DFT results

compound, symmetry, functional, result
C13H13NOSe, P-1, r2SCAN+rVV10, zz component of the O electric-field-gradient tensor in its principal axis system 14.5 ×10²¹ V/m²; EFG asymmetry parameter η at the O site 0.74; abs(C_Q) for O 8.96 MHz; highest O NQR frequency 2.47 MHz; zz component of the N electric-field-gradient tensor in its principal axis system -3.84 ×10²¹ V/m²; EFG asymmetry parameter η at the N site 0.15
KTlTe, Pnma, r2SCAN+rVV10, zz component of the K electric-field-gradient tensor in its principal axis system -0.60 ×10²¹ V/m²; EFG asymmetry parameter η at the K site 0.93; abs(C_Q) for K 0.877 MHz; highest K NQR frequency 0.497 MHz; zz component of the Tl electric-field-gradient tensor in its principal axis system 12.1 ×10²¹ V/m²; EFG asymmetry parameter η at the Tl site 0.68
RbKHF, R3m, DFT (r2SCAN), zz component of the Rb electric-field-gradient tensor in its principal axis system -1.78 ×10²¹ V/m²; EFG asymmetry parameter η at the Rb site 0.00; abs(C_Q) for Rb 5.76 MHz; highest Rb NQR frequency 2.88 MHz; zz component of the K electric-field-gradient tensor in its principal axis system 0.80 ×10²¹ V/m²; EFG asymmetry parameter η at the K site 0.00
ScCo2NiC, P4/mmm, DFT (r2SCAN), zz component of the C electric-field-gradient tensor in its principal axis system -0.09 ×10²¹ V/m²; EFG asymmetry parameter η at the C site 0.00
Ti5TaAl2, Pbam, DFT (r2SCAN), zz component of the Ta electric-field-gradient tensor in its principal axis system -8.71 ×10²¹ V/m²; EFG asymmetry parameter η at the Ta site 0.37; abs(C_Q) for Ta 668 MHz; highest Ta NQR frequency 141 MHz; zz component of the Al electric-field-gradient tensor in its principal axis system 0.10 ×10²¹ V/m²; EFG asymmetry parameter η at the Al site 0.82
BaRh2P2, C2/c, DFT (r2SCAN), zz component of the Ba electric-field-gradient tensor in its principal axis system 3.80 ×10²¹ V/m²; EFG asymmetry parameter η at the Ba site 0.80; abs(C_Q) for Ba 21.7 MHz; highest Ba NQR frequency 11.9 MHz; zz component of the Rh electric-field-gradient tensor in its principal axis system -3.64 ×10²¹ V/m²; EFG asymmetry parameter η at the Rh site 0.62
C2H8CdCl2N4S2, Pmn21, r2SCAN+rVV10, zz component of the Cd electric-field-gradient tensor in its principal axis system -12.2 ×10²¹ V/m²; EFG asymmetry parameter η at the Cd site 0.13; zz component of the C electric-field-gradient tensor in its principal axis system 2.97 ×10²¹ V/m²; EFG asymmetry parameter η at the C site 0.18; zz component of the S electric-field-gradient tensor in its principal axis system 20.6 ×10²¹ V/m²; EFG asymmetry parameter η at the S site 0.30
In2ThSnTe4, P2/m, r2SCAN+rVV10, zz component of the Th electric-field-gradient tensor in its principal axis system -9.22 ×10²¹ V/m²; EFG asymmetry parameter η at the Th site 0.44; abs(C_Q) for Th 694 MHz; highest Th NQR frequency 201 MHz; zz component of the Sn electric-field-gradient tensor in its principal axis system 4.36 ×10²¹ V/m²; EFG asymmetry parameter η at the Sn site 0.17